Calculated properties

- MgCdSSe (P3m1, trigonal): PET-OMat-S (machine-learned potential) cell volume 105.6 Å³, number of formula units Z 1
- Sr$_3$Au$_4$Ga$_4$ (Immm, orthorhombic): DFT-r2SCAN unit cell volume 521.2 Å³, number of atoms in the cell 22
- Sc$_5$AlN$_6$ (P31m, trigonal): DFT-PBE unit-cell volume (12 atoms) 156.4 Å³
- B$_5$AlN$_4$Sb$_2$ (R3, rhombohedral): DFT-PBEsol conventional cell volume (hexagonal axes, 36 atoms) 394.1 Å³, volume per atom 10.95 Å³
- Bi$_3$SnTa$_3$WO$_{16}$ (P$\bar{1}$, triclinic): DFT-r2SCAN conventional cell volume (Z = 2) 664.8 Å³, volume per atom 13.85 Å³
- NbAsP (C2/m, monoclinic): SOGGA conventional cell volume (12 atoms) 198.5 Å³
- Nb$_3$SeS$_8$ (C2/m, monoclinic): rVV10 unit-cell volume (24 atoms) 494.8 Å³
- In$_2$CO (R$\bar{3}$m, rhombohedral): MACE-MPA-0 (machine-learned potential) cell volume V (hexagonal axes, Z = 3) 169.6 Å³